formula & symmetry & theory & result \\
\hline
Ta4Cu2N & #227 & r2SCAN meta-GGA & energy above hull (E_hull) 0.0 meV/atom; cohesive energy Ec 6.84 eV per atom; density of states at the Fermi level 0.48 per eV per atom; bare Sommerfeld coefficient 7.91 mJ/(mol K²); density 14.67 g/cm3; formation enthalpy with spin-orbit coupling -0.499 eV per atom \\
Ag5S2F2 & #12 & r2SCAN meta-GGA & energy above hull (E_hull) 13 meV/atom; cohesive energy Ec 3.04 eV per atom; density of states at the Fermi level 0.19 per eV per atom; bare Sommerfeld coefficient 4.05 mJ/(mol K²); density 6.55 g/cm3 \\